crystal	space group	system	method	result
Ti6Ge5	Ibam	-	r²SCAN	convex hull distance ΔE<sub>hull</sub> 15 meV/atom; crystal binding energy relative to isolated atoms 5.03 eV atom⁻¹; electronic DOS g(E<sub>F</sub>) 0.85 per eV per atom; band-structure Sommerfeld coefficient γ<sub>band</sub> 22.1 mJ/(mol K²); ρ 6.19 g/cm^3
Sr<sub>2</sub>CuO<sub>4</sub>	I4/mmm	at 8 GPa	PBEsol+DMFT	Sommerfeld constant 1.995 mJ/(mol K²)
Ca3Ni4Al7	C2/m	-	r²SCAN	convex hull distance ΔE<sub>hull</sub> 113 meV/atom; crystal binding energy relative to isolated atoms 3.98 eV atom⁻¹; electronic DOS g(E<sub>F</sub>) 0.41 per eV per atom; band-structure Sommerfeld coefficient γ<sub>band</sub> 13.7 mJ/(mol K²); ρ 3.77 g/cm^3
Tc<sub>5</sub>Si<sub>3</sub>	I4/mcm	-	r²SCAN	Cv (T = 50 K) 36.8 J/(mol K); Cv (T = 100 K) 97.6 J/(mol K); Cv (T = 200 K) 156.0 J/(mol K); Cv (T = 298 K) 176.8 J/(mol K); Cv (T = 600 K) 193.6 J/(mol K); Cv (T = 1000 K) 197.6 J/(mol K)
Ni<sub>13</sub>Ga<sub>2</sub>	P-1	-	r²SCAN	convex hull distance ΔE<sub>hull</sub> 41 meV/atom; crystal binding energy relative to isolated atoms 4.52 eV atom⁻¹; electronic DOS g(E<sub>F</sub>) 1.02 per eV per atom; band-structure Sommerfeld coefficient γ<sub>band</sub> 36.0 mJ/(mol K²); ρ 9.22 g/cm^3
Sc<sub>8</sub>SiTe<sub>3</sub>	Pm	-	r²SCAN	convex hull distance ΔE<sub>hull</sub> 0.0 meV/atom; crystal binding energy relative to isolated atoms 4.53 eV atom⁻¹; electronic DOS g(E<sub>F</sub>) 0.57 per eV per atom; band-structure Sommerfeld coefficient γ<sub>band</sub> 16.1 mJ/(mol K²); ρ 4.62 g/cm^3; ΔE<sub>f</sub> with SOC -0.881 eV atom⁻¹
AgZnGaF6	P-31c	-	r²SCAN	Cv (T = 50 K) 49.5 J/(mol K); Cv (T = 100 K) 100.8 J/(mol K); Cv (T = 200 K) 164.7 J/(mol K); Cv (T = 298 K) 191.7 J/(mol K); Cv (T = 600 K) 215.1 J/(mol K); Cv (T = 1000 K) 221.4 J/(mol K)
La<sub>2</sub>Ru<sub>2</sub>Zn<sub>15</sub>	R-3m	-	r²SCAN	convex hull distance ΔE<sub>hull</sub> 20 meV/atom; crystal binding energy relative to isolated atoms 2.50 eV atom⁻¹; electronic DOS g(E<sub>F</sub>) 0.28 per eV per atom; band-structure Sommerfeld coefficient γ<sub>band</sub> 12.3 mJ/(mol K²); ρ 7.95 g/cm^3